Compound, Space group, Method, Remark, Result
Ba2HfS4, I4/mmm, LDA, -, conventional cell volume 365.7 Å³; number of atoms in the cell 14; volume per atom 26.12 Å³
Ba2SrRuS6, R-3, r2SCAN, not the ground state; doubtful, "conventional cell volume (hexagonal axes, 30 atoms) 793.8 Å³; volume per atom 26.46 Å³"
orthorhombic LaSbO4, Cmc21, PBE, -, unit cell volume 337.4 Å³; number of formula units Z 4; volume per atom 14.06 Å³
VRh4Pt4, I4/mmm, r2SCAN, -, cell volume V 256.7 Å³; number of atoms in the cell 18; volume per atom 14.26 Å³
orthorhombic Pt2RhB, Pmmn, r2SCAN, -, unit cell volume (8 atoms) 104.5 Å³; volume per atom 13.07 Å³
orthorhombic Ni5CoFe4Mn2, Pmm2, PBEsol, -, conventional cell volume (Z = 1) 126.8 Å³; volume per atom 10.57 Å³
tetragonal AlYSc2N4, P4mm, PBEsol, -, volume of the unit cell 92.30 Å³; number of formula units Z 1; volume per atom 11.54 Å³
orthorhombic VW3CN, Imm2, HSE06, -, cell volume V 139.0 Å³; number of atoms in the cell 12; volume per atom 11.59 Å³
B1 LiCl, -, r2SCAN, -, cell volume (Z = 4) 133.6 Å³
hexagonal GaFeMn, P63/mmc, r2SCAN, -, volume of the unit cell (Z = 2) 79.98 Å³; volume per atom 13.33 Å³
CuAlSn2O6, P42/mnm, r²SCAN+rVV10, -, unit cell volume (Z = 2) 220.6 Å³
cubic Co6Hf2B, Fm-3m, vdW-DF2, -, unit cell volume 453.8 Å³; number of atoms in the cell 36
monoclinic AlO2H, P21/m, r2SCAN, -, unit cell volume (Z = 2) 62.64 Å³
chalcopyrite-type ZnSiP2, -, HSE06, -, cell volume V 305.4 Å³; number of formula units Z 4
tetragonal AlZnRh, I4mm, PBEsol, -, volume of the conventional unit cell 81.24 Å³; number of formula units Z 2; volume per atom 13.54 Å³
AgCu2SbSe4, I-42m, SG4, -, conventional cell volume (16 atoms) 375.6 Å³
trigonal VZr2C2N, P-3m1, OFR2, -, unit cell volume 67.41 Å³; number of atoms in the cell 6; volume per atom 11.23 Å³
hexagonal ReB2, P63/mmc, PBE0, -, conventional cell volume (Z = 2) 53.76 Å³; volume per atom 8.960 Å³
orthorhombic W2Nb, Fmmm, MACE-MPA-0 (machine-learned potential), -, cell volume V (Z = 4) 200.5 Å³
rhombohedral PtBa2, R-3m, vdW-DF3-opt1, -, "unit cell volume (hexagonal axes, 9 atoms) 381.4 Å³"
cubic InZn2La, Fm-3m, PET-OMat-S (machine-learned potential), -, volume of the unit cell (Z = 4) 363.0 Å³
B1 CsF, -, PBEsol, -, unit-cell volume 210.0 Å³; number of atoms in the cell 8
NiPt3, P4/nmm, PBEsol, -, cell volume 111.2 Å³; number of formula units Z 2; volume per atom 13.90 Å³
delafossite CuAlO2, R-3m, HSE06, -, "cell volume (hexagonal axes, 12 atoms) 119.5 Å³"
cubic Be6GeSi4O12, I-43m, r2SCAN, -, volume of the conventional unit cell 455.4 Å³; number of formula units Z 2
cubic CoIrZrMg, F-43m, HSE06, -, unit-cell volume (16 atoms) 245.5 Å³; volume per atom 15.34 Å³
SiSe2, Ibam, r²SCAN+D3(BJ), -, unit cell volume 332.6 Å³; number of atoms in the cell 12; volume per atom 27.71 Å³
monoclinic Ta2PdS4Se2, C2/m, HSE06+D3(BJ), -, unit cell volume (Z = 2) 339.6 Å³; volume per atom 18.87 Å³
hexagonal GaB2, P6/mmm, PET-MAD-S 1.6 (machine-learned potential), -, volume of the unit cell 28.86 Å³; number of atoms in the cell 3
rhombohedral NaAsF6, R-3, r2SCAN, -, unit-cell volume (hexagonal axes) 293.0 Å³; number of atoms in the cell 24
rhombohedral BiAgP2Se6, R-3, LAK, -, cell volume (hexagonal axes) 1687 Å³; number of formula units Z 6
orthorhombic ZnCd2SeTe2, Cmc21, PET-MAD-S 1.6 (machine-learned potential), -, volume of the conventional unit cell (24 atoms) 733.5 Å³